DFT results

- Zn₂TaTi₃ (P3̄m1): DFT-PBEsol ΔE_f -0.10 eV per atom
- Bi₂Au₃Rb₃ (R3̄m): r2SCAN+rVV10 ΔE_f -0.41 eV per atom
- BeAgF₃ (C2/c): DFT-r2SCAN ΔE_f -2.57 eV per atom
- Ag₃NiLa₄ (P4/mmm): DFT-r2SCAN ΔE_f -0.23 eV per atom